- MgNi in R-3m, #166: PET-OMat-S (machine-learned potential) volume of the unit cell (hexagonal axes, 18 atoms) 263.8 Å³
- LiF2 in Cmce, #64: r2SCAN+rVV10 volume of the unit cell 111.1 Å³, number of atoms in the cell 12, volume per atom 9.261 Å³
- C28H22CuF12N8OP2 in C2, #5: r2SCAN+rVV10 volume of the unit cell (Z = 2) 1473 Å³
- Hf2ZrTiN4 in Cmmm, #65: r²SCAN volume of the unit cell 178.8 Å³, number of atoms in the cell 16
- rock-salt ZrN in Fm-3m: AM05 volume of the unit cell 94.15 Å³, number of atoms in the cell 8
- Fe2Pd2NiPt5 in P1, #1: EAM (force field) volume of the unit cell (10 atoms) 135.8 Å³, volume per atom 13.58 Å³
- TiMo3S4Se4 in Pmm2, #25: r2SCAN+rVV10 volume of the unit cell (12 atoms) 235.0 Å³, volume per atom 19.58 Å³
- Rb3Ac2BiSe6 in C2/m: r2SCAN+rVV10 volume of the unit cell (Z = 2) 827.3 Å³
- Ti4Ru3Rh in Pmmm, #47: r²SCAN volume of the unit cell 115.8 Å³, number of formula units Z 1, volume per atom 14.47 Å³
- Ta4Cr in R-3m, #166: HSE06 volume of the unit cell (hexagonal axes, 15 atoms) 251.4 Å³, volume per atom 16.76 Å³
- Pt2Cu2AsPS4 in Cm: r²SCAN volume of the unit cell 340.9 Å³, number of formula units Z 2
- PbGe in P3m1, #156: r2SCAN+rVV10 volume of the unit cell (Z = 3) 163.1 Å³